Cd3Zn3Se2Te4 (space group Pm); PET-MAD-S 1.6 (machine-learned potential); cell volume V 355.4 Å³; number of formula units Z 1
rhombohedral Ag3Bi4O12 (space group R-3); r²SCAN; cell volume (hexagonal axes) 812.8 Å³; number of formula units Z 3
tetragonal CaMnCoP2 (space group I-4m2); SevenNet-0 (machine-learned potential); unit cell volume 144.6 Å³; number of atoms in the cell 10
tetragonal Ti8NiCu3 (space group P4/mmm); r²SCAN; cell volume V (12 atoms) 180.4 Å³
tetragonal HfTa3Mo4 (space group P4/mmm); PET-OMat-S (machine-learned potential); conventional cell volume 137.2 Å³; number of formula units Z 1
Heusler Ni2TiGa (space group Fm-3m); PBE0; unit cell volume 198.4 Å³; number of atoms in the cell 16; volume per atom 12.40 Å³
Sc2Zn5Cd (space group Amm2); MACE-MPA-0 (machine-learned potential); conventional cell volume 279.0 Å³; number of formula units Z 2
Ta6Fe7 (space group R-3m); r²SCAN; unit-cell volume (hexagonal axes) 556.9 Å³; number of atoms in the cell 39
monoclinic Ni2AgSb4 (space group C2/m); GGA-PBEsol; cell volume V 293.4 Å³; number of formula units Z 2
orthorhombic Cu6SnWSe4S4 (space group Imm2); PET-MAD-S 1.6 (machine-learned potential); cell volume V 673.3 Å³; number of formula units Z 2; volume per atom 21.04 Å³
monoclinic Ca2Sn3O8 (space group C2/m); r²SCAN; conventional cell volume 360.4 Å³; number of formula units Z 2
ScInN2 (space group R-3m); r²SCAN; unit-cell volume (hexagonal axes) 144.9 Å³; number of formula units Z 3
Au3Sn6BiSb2 (space group C2/m); r²SCAN; unit cell volume (Z = 2) 627.0 Å³; volume per atom 26.12 Å³
triclinic Ga(OH)2Cl (space group P1); r²SCAN; volume of the conventional unit cell (24 atoms) 283.9 Å³; volume per atom 11.83 Å³
orthorhombic Sr2GaGeTe5 (space group Cmc21); r2SCAN+rVV10; cell volume 1138 Å³; number of atoms in the cell 36
rhombohedral CaLa2VO6 (space group R-3); HSE; unit-cell volume (hexagonal axes, 30 atoms) 397.0 Å³; volume per atom 13.23 Å³
MnP-type platinum monogermanide (space group Pnma); RPBE; unit cell volume (Z = 4) 137.7 Å³; volume per atom 17.21 Å³
monoclinic HfTa3Si4 (space group Pm); MACE-MPA-0 (machine-learned potential); unit cell volume (Z = 2) 248.8 Å³
delafossite palladium cobalt oxide; GGA-PBE; unit cell volume (hexagonal axes, Z = 3) 126.5 Å³
rhombohedral Ru4GeSi3 (space group R3); GGA-PBE; unit cell volume (hexagonal axes) 327.1 Å³; number of formula units Z 3; volume per atom 13.63 Å³
cubic MgY3C (space group Pm-3m); r²SCAN; unit cell volume 124.5 Å³; number of formula units Z 1
trigonal Li10Tl2S7 (space group P3m1); r2SCAN+rVV10; unit cell volume (Z = 1) 343.7 Å³; volume per atom 18.09 Å³
Zn2TiWO6 (space group R3); r2SCAN+U; conventional cell volume (hexagonal axes, Z = 3) 320.7 Å³
monoclinic CdHgZn4S4Se2 (space group Cm); GGA-PBEsol; unit-cell volume (24 atoms) 526.4 Å³